With r²SCAN+U+rVV10, we obtain for the barium lead manganese bromide BaPb₂MnBr₈ (No. 10) a distance to the next valence band of its spin of 0.16 eV.
Calculations on the protactinium vanadium oxide PaV₃O₆ (No. 146) with r2SCAN yield a net moment of 0.20 μB per atom.
With r²SCAN+rVV10, we obtain for Cs₂Hg₃Ge₂S₈ (No. 2) a mean electron mass of 0.36 electron masses.
Calculations on the bismuth magnesium aluminum telluride BiMg₃Al₅Te₉ (No. 6) with HSE06 yield a calculated least direct gap of 1.31 eV and a calculated band gap with spin-orbit coupling of 1.04 eV.